{"compound": "TiW", "space_group": "P4/nmm, No. 129", "method": "r²SCAN", "lowest zone-centre optic mode frequency (negative when imaginary) [cm^-1]": 126.2, "average linear thermal expansion coefficient at 300 K [×10⁻⁶ K⁻¹]": 5.683, "mean Gruneisen parameter ⟨γ⟩ (300 K)": 1.246, "heat capacity at 300 K under constant pressure [J/(mol K)]": 49.26, "absolute entropy at 298.15 K [J/(mol K)]": 66.94}
{"compound": "Ga2STe2", "space_group": "Imm2, No. 44", "method": "GGA-PBEsol", "lowest zone-centre optic mode frequency (negative when imaginary) [cm^-1]": 59.86, "average linear thermal expansion coefficient at 300 K [×10⁻⁶ K⁻¹]": 9.894, "mean Gruneisen parameter ⟨γ⟩ (300 K)": 0.516, "heat capacity at 300 K under constant pressure [J/(mol K)]": 118.25, "absolute entropy at 298.15 K [J/(mol K)]": 194.80}